First-principles data

Hf$_3$Te$_2$ (I4/mmm)
functional: r2SCAN+rVV10
mean coefficient of linear thermal expansion at 100 K: 8.2 ×10⁻⁶ K⁻¹
mean coefficient of linear thermal expansion at 200 K: 9.7 ×10⁻⁶ K⁻¹
mean coefficient of linear thermal expansion at 300 K: 10.1 ×10⁻⁶ K⁻¹
mean coefficient of linear thermal expansion at 400 K: 10.2 ×10⁻⁶ K⁻¹
mean coefficient of linear thermal expansion at 500 K: 10.3 ×10⁻⁶ K⁻¹
mean coefficient of linear thermal expansion at 700 K: 10.4 ×10⁻⁶ K⁻¹

CdO (Fm-3m)
functional: r2SCAN
mean coefficient of linear thermal expansion at 100 K: 6.4 ×10⁻⁶ K⁻¹
mean coefficient of linear thermal expansion at 200 K: 10.8 ×10⁻⁶ K⁻¹
mean coefficient of linear thermal expansion at 300 K: 12.3 ×10⁻⁶ K⁻¹
mean coefficient of linear thermal expansion at 400 K: 13.0 ×10⁻⁶ K⁻¹
mean coefficient of linear thermal expansion at 500 K: 13.3 ×10⁻⁶ K⁻¹
mean coefficient of linear thermal expansion at 700 K: 13.6 ×10⁻⁶ K⁻¹
experimental value: linear thermal expansion coefficient 14 10⁻⁶/K (NaCl type, 300 to 770 K, dilatometer)